Calculations on the Al_Ni defect in hcp nickel in #194 (site fraction 1/36) with PBEsol (remark: doubtful) yield a net spin moment of the cell of 20.57 μB.

With rVV10, we obtain for the Sb_Ag defect in AgNCO in #11 (site fraction 1/8) a net spin moment of the cell of 2 μB and a largest spin moment on one atom of 0.464 μB.

With PBEsol, we obtain for the V_Mg^0 defect (site 1 of 3) in Mg3Zn5S7Se in #156 (48-site supercell) (remark: doubtful: the moment doesn't fit the electron count, so bands are partly filled on this k-mesh) a net spin moment of the cell of 0.636 μB and a largest spin moment on one atom of 0.127 μB.

With TM, we obtain for the Mn_Po^0 defect in Ba2PoMnO6 in #225 (40-site supercell) (remark: not the ground state) a net spin moment of the cell of 15 μB and a largest spin moment on one atom of 2.942 μB.

With r2SCANh, we obtain for Te substituting for Bi (5-fold site) in BiAt in C2/m (1 in 12) a net spin moment of the cell of 1 μB and a largest spin moment on one atom of 0.381 μB.

With LDA, we obtain for the In_W defect in tetragonal tungsten(VI) oxide in #130 (site fraction 1/8) (remark: doubtful: a missing or small moment may come from starting with too little spin, or none) a net spin moment of the cell of 0.002 μB and a largest spin moment on one atom of 0.000 μB.

Calculations on the Te_Cl defect in La2CN3Cl in #65 (site fraction 1/4) with HSE06 (remark: doubtful) yield a net spin moment of the cell of 0.999 μB.

Calculations on Pb substituting for As in CsKAs2P in Fmmm (1 in 12) with PBEsol (remark: doubtful: the moment doesn't fit the electron count, so bands are partly filled on this k-mesh) yield a net spin moment of the cell of 0.554 μB and a largest spin moment on one atom of 0.060 μB.

With PBEsol, we obtain for Cu substituting for Zn (site 1 of 7) in MgZn7O8 in R3m (1 in 21) a net spin moment of the cell of 1 μB and a largest spin moment on one atom of 0.546 μB.

Calculations on the Ge_Bi defect (site 1 of 2) in SiBi4Se7 in #164 (site fraction 1/12) with rVV10 (remark: doubtful) yield a net spin moment of the cell of 0.314 μB and a largest spin moment on one atom of 0.024 μB.

With HSE06, we obtain for the Mn_Si defect (next to 3 Ge and 1 Sn) in Sn5Ge4Si3 in #156 (site fraction 1/9) (remark: doubtful) a net spin moment of the cell of 4.994 μB.

With PBEsol, we obtain for the Al_P^0 defect (site 1 of 3) in Ga6Al2P3As5 in #6 (32-site supercell) (remark: doubtful) a net spin moment of the cell of 0.151 μB and a largest spin moment on one atom of 0.023 μB.